compound, symmetry, theory, result
Sc6Bi2As, #189, r²SCAN, "electrons per atom (filled shells, As 4s) 1.5; band centre from the Fermi level (filled shells, As 4s) -11.71 eV; electrons per atom (filled shells, As 4p) 4.0; band centre from the Fermi level (filled shells, As 4p) -3.80 eV"
Sr2ZnRhO6, #225, r²SCAN, "electrons per atom (filled shells, Zn 3d) 9.9; band centre from the valence band top (filled shells, Zn 3d) -4.64 eV; electrons per atom (filled shells, Rh 4d) 6.4; band centre from the valence band top (filled shells, Rh 4d) -5.00 eV; electrons per atom (filled shells, O 2p) 5.1; band centre from the valence band top (filled shells, O 2p) -2.37 eV"
Ba4Ag3Sn, #25, r²SCAN, "electrons per atom (filled shells, Ba 5p) 6.0; band centre from the Fermi level (filled shells, Ba 5p) -14.38 eV; electrons per atom (filled shells, Ag 4d) 9.9; band centre from the Fermi level (filled shells, Ag 4d) -4.88 eV; electrons per atom (filled shells, Sn 5s) 1.7; band centre from the Fermi level (filled shells, Sn 5s) -6.80 eV"
C17H8Br2F4O2, P-1, r2SCAN+rVV10, "electrons per atom (filled shells, Br 4p) 4.9; band centre from the valence band top (filled shells, Br 4p) -2.39 eV; electrons per atom (filled shells, F 2p) 5.2; band centre from the valence band top (filled shells, F 2p) -6.15 eV"
La2IrPt3As4, P-4m2, r²SCAN, "electrons per atom (filled shells, La 5d) 2.2; band centre from the Fermi level (filled shells, La 5d) -3.11 eV; electrons per atom (filled shells, La 4f) 0.2; band centre from the Fermi level (filled shells, La 4f) -2.08 eV; electrons per atom (filled shells, Ir 5d) 8.0; band centre from the Fermi level (filled shells, Ir 5d) -2.75 eV"
SrLa3V4O16, P-4m2, r²SCAN, "electrons per atom (filled shells, La 5d) 1.1; band centre from the Fermi level (filled shells, La 5d) -2.33 eV; electrons per atom (filled shells, La 4f) 0.2; band centre from the Fermi level (filled shells, La 4f) -1.42 eV; electrons per atom (filled shells, V 3d) 2.9; band centre from the Fermi level (filled shells, V 3d) -2.75 eV"
Sc4AsS2, #63, r²SCAN, "electrons per atom (filled shells, Sc 3d) 2.0; band centre from the Fermi level (filled shells, Sc 3d) -2.53 eV; electrons per atom (filled shells, As 4s) 1.6; band centre from the Fermi level (filled shells, As 4s) -11.55 eV; electrons per atom (filled shells, As 4p) 4.1; band centre from the Fermi level (filled shells, As 4p) -3.48 eV"
C10H10N4OS, #2, r2SCAN+rVV10, "electrons per atom (filled shells, C 2p) 2.7; band centre from the valence band top (filled shells, C 2p) -5.51 eV; electrons per atom (filled shells, H 1s) 0.6; band centre from the valence band top (filled shells, H 1s) -6.48 eV; electrons per atom (filled shells, O 2p) 4.6; band centre from the valence band top (filled shells, O 2p) -5.28 eV"